{"formula": "Al2CuAgNi2", "sg": "Amm2, orthorhombic", "xc": "AM05", "cell volume (12 atoms) [Å³]": 179.1}
{"formula": "PbS2", "sg": "I4/mcm, tetragonal", "xc": "N12", "cell volume [Å³]": 278.4, "number of atoms in the cell": 12}
{"formula": "Co2MnSn", "sg": "Fm-3m", "xc": "r²SCAN+rVV10", "cell volume [Å³]": 208.6, "number of atoms in the cell": 16}
{"formula": "Gd2H4Te", "sg": "R-3m", "xc": "r²SCAN", "cell volume (hexagonal axes) [Å³]": 300.1, "number of atoms in the cell": 21}
{"formula": "Sc2H3Br3", "sg": "R32, rhombohedral", "xc": "SevenNet-0+D3(BJ) (machine-learned potential)", "cell volume (hexagonal axes) [Å³]": 395.3, "number of atoms in the cell": 24, "volume per atom [Å³]": 16.47}
{"formula": "AuSr2AsO6", "sg": "C2/m, monoclinic", "xc": "HSE", "cell volume [Å³]": 263.3, "number of atoms in the cell": 20, "volume per atom [Å³]": 13.17}
{"formula": "Ga4Zn3CuBa2", "sg": "P-4m2, tetragonal", "xc": "r²SCAN", "cell volume [Å³]": 216.0, "number of atoms in the cell": 10, "volume per atom [Å³]": 21.60}
{"formula": "VLaO3", "sg": "Pm-3m, cubic", "xc": "PET-OMat-S (machine-learned potential)", "cell volume (Z = 1) [Å³]": 62.04}
{"formula": "Al3RuW2", "sg": "R-3m, rhombohedral", "xc": "GGA-PBEsol", "cell volume (hexagonal axes) [Å³]": 257.5, "number of formula units Z": 3}
{"formula": "MoHfO5", "sg": "I4mm, tetragonal", "xc": "PET-MAD-S 1.6 (machine-learned potential)", "cell volume [Å³]": 266.7, "number of formula units Z": 2}
{"formula": "Co3Pt6Cu2Ni", "sg": "C2/m", "xc": "EAM (force field)", "cell volume (Z = 2) [Å³]": 308.2}
{"formula": "Al5TaTi6", "sg": "Cmmm, orthorhombic", "xc": "r²SCAN+rVV10+SOC", "cell volume (24 atoms) [Å³]": 387.9}
{"formula": "CdRu2Ba", "sg": "R-3m, rhombohedral", "xc": "rMS-RPBEl", "cell volume (hexagonal axes, 12 atoms) [Å³]": 317.8, "volume per atom [Å³]": 26.48}
{"formula": "Ir2Ba3O9", "sg": "R-3c, rhombohedral", "xc": "r²SCAN", "cell volume (hexagonal axes, 84 atoms) [Å³]": 1225}
{"formula": "Hf4BNS2", "sg": "P-3m1, trigonal", "xc": "GGA-PBEsol", "cell volume (8 atoms) [Å³]": 116.9}
{"formula": "Cd2SSe", "sg": "P-4m2, tetragonal", "xc": "vdW-DF-cx", "cell volume [Å³]": 108.9, "number of atoms in the cell": 4}